[r2SCAN+rVV10] Y3CoBi (P21/m): calculated band gap including spin-orbit coupling = 0.00 eV
[r²SCAN] Ba3Sn (P63/m, hexagonal): calculated band gap including spin-orbit coupling = 0.00 eV
[r²SCAN] Sc3OsZn2 (Cmmm): calculated band gap including spin-orbit coupling = 0.00 eV
[r2SCAN+rVV10] Ag5Si2Te7 (C2, monoclinic): calculated band gap including spin-orbit coupling = 0.00 eV
[HSE] Bi5Sb3 (Cm, monoclinic): calculated band gap including spin-orbit coupling = 0.00 eV
[r²SCAN] ordered Ba0.5Ca0.5Au2Sn (R-3m, rhombohedral): calculated band gap including spin-orbit coupling = 0.00 eV
[HSE] Ba1.25Sr0.75SiO4 (Pnma, orthorhombic), random mixed crystal (remark: The cell didn't keep the structure that is given, since the atoms of one kind of site moved 0.26 Å together, so its values are those of a distorted form): calculated band gap including spin-orbit coupling = 6.29 eV
[r²SCAN] MgAg3Au (Cmcm, orthorhombic): calculated band gap including spin-orbit coupling = 0.00 eV
[r2SCAN+rVV10] Y3SiTe2 (Immm, orthorhombic): calculated band gap including spin-orbit coupling = 0.00 eV
[HSE] Ca0.75Sr0.25SiO3 (P-1, triclinic), random mixed crystal: calculated band gap including spin-orbit coupling = 6.46 eV, calculated band gap bowing parameter = 0.18 eV
[r2SCAN+rVV10] Ta3VMoSe10 (R3m): calculated band gap including spin-orbit coupling = 0.00 eV
[r²SCAN] LaPd6Pt6 (Immm, orthorhombic): calculated band gap including spin-orbit coupling = 0.00 eV
[r²SCAN] Pd5PtAg6 (Immm, orthorhombic): calculated band gap including spin-orbit coupling = 0.00 eV
[HSE] K2TlCu2Cl7 (I4/mmm, tetragonal): calculated band gap including spin-orbit coupling = 0.00 eV
[r²SCAN] ScHfCo2Al4 (Amm2, orthorhombic): calculated band gap including spin-orbit coupling = 0.00 eV
[HSE] Bi0.5La1.5O2Te (I4/mmm, tetragonal), random mixed crystal: calculated band gap including spin-orbit coupling = 1.76 eV
[r²SCAN] RhPd3Sn2 (Pmc21, orthorhombic): calculated band gap including spin-orbit coupling = 0.00 eV
[r²SCAN] Ta3VO8 (Cm): calculated band gap including spin-orbit coupling = 0.00 eV
[HSE] In0.631Ga0.369P (F-43m, cubic), random mixed crystal: calculated band gap including spin-orbit coupling = 1.77 eV, calculated band gap bowing parameter = 0.67 eV
[r²SCAN] Y6Ir5Au (Immm, orthorhombic): calculated band gap including spin-orbit coupling = 0.00 eV
[HSE] Mg2.625Sn0.375N2 (Ia-3), random alloy: calculated band gap including spin-orbit coupling = 0.93 eV
[HSE] AgIn0.233Al0.767O2 (R-3m, rhombohedral), random mixed crystal: calculated band gap including spin-orbit coupling = 2.49 eV, smallest vertical energy gap at the Brillouin-zone points calculated = 4.19 eV, calculated band gap bowing parameter = 0.16 eV
[HSE] Sc6BiAs3P2 (C2/m, monoclinic): calculated band gap including spin-orbit coupling = 0.00 eV
[HSE] In0.111Al0.889Sb (F-43m, cubic), random mixed crystal: calculated band gap including spin-orbit coupling = 1.53 eV, calculated minimum direct band gap = 2.08 eV, calculated band gap bowing parameter = 0.21 eV